Simulation summary

## TaWS3Te (P3m1), +1% uniaxial strain along [1-100]
HSE06+D3(BJ) results
calculated Eg: 0.00 eV

## Ac₂MgTiO₆ (R-3, #148)
DFT-r2SCAN results
calculated Eg: 3.68 eV

## CaSe (100)/Cu₂O (110) interface
r2SCAN+rVV10 results
d_min (film–substrate): 2.26 Å

## Zr₂SbAs (P6₃/mmc, #194)
DFT-r2SCAN results
E_form: -1.14 eV atom⁻¹